Simulation summary

Within HSE06+D3, SrInIO6 [No. 149] is found to have a unit cell volume (Z = 1) of 129.3 Å³.

Within vdW-DF-C09, YHfNi4 [No. 216] is found to have a cell volume V (Z = 4) of 332.4 Å³.

Within DFT-PBEsol, Hf12Te3S [No. 1] is found to have a cell volume of 330.8 Å³ and a number of formula units Z of 1.

Al3BN3P [P3m1] was studied in PET-OMAD-S (machine-learned potential), where its unit cell volume equals 87.41 Å³, its number of formula units Z equals 1 and its volume per atom equals 10.93 Å³.

HfZr2Pd [P4/mmm] was studied in HISS, where its conventional cell volume equals 82.54 Å³, its number of atoms in the cell equals 4 and its volume per atom equals 20.64 Å³.

HgZnSTe [No. 160] was studied in DFT-PBEsol, where its volume of the conventional unit cell (hexagonal axes) equals 319.0 Å³ and its number of atoms in the cell equals 12.

SrLi2Pd [No. 63] was studied in MACE-MPA-0 (machine-learned potential), where its volume of the unit cell equals 386.7 Å³, its number of formula units Z equals 4 and its volume per atom equals 24.17 Å³.

Cs2HgFBr3 [No. 71] was studied in DFT-r2SCAN, where its conventional cell volume (14 atoms) equals 487.7 Å³.

Within r2SCAN+rVV10, Pd3AuBi8 [R-3] is found to have a cell volume (hexagonal axes, Z = 3) of 936.7 Å³.

KAmSiSe4 [No. 4] was studied in r2SCAN+rVV10, where its conventional cell volume equals 394.7 Å³, its number of atoms in the cell equals 14 and its volume per atom equals 28.19 Å³.

Li3Ga3VO8 [No. 12] was studied in PBE+U, where its unit cell volume (30 atoms) equals 297.9 Å³ and its volume per atom equals 9.930 Å³.

YbOs2Si2 [No. 139] was studied in DFT-r2SCAN, where its cell volume V equals 166.3 Å³ and its number of atoms in the cell equals 10.